First-principles data

According to r²SCAN shifted to the HSE06 gap, RbNpSbO<sub>6</sub> (Imma) has an absorption threshold for vertical transitions at α = 1 μm⁻¹ of 3.76 eV, a calculated absorption onset relative to the band gap of 0.80 eV, an absorption threshold for vertical transitions at α = 10 μm⁻¹ of 3.96 eV, an absorption coefficient at 589 nm from direct transitions of 0.00 per μm and a maximum theoretical PV efficiency for a 0.5-micrometer-thick absorber (direct absorption only) of 0.4 %.